Simulation summary

Q: What does r2SCAN meta-GGA give for In₂BiLaO₆ in P-6m2?
A: The conventional cell volume (20 atoms) is 309.9 Å³.

Task: estimate the DFT (PBEsol) result for t-HfO₂.
Answer: conventional cell volume 64.74 Å³ and number of atoms in the cell 6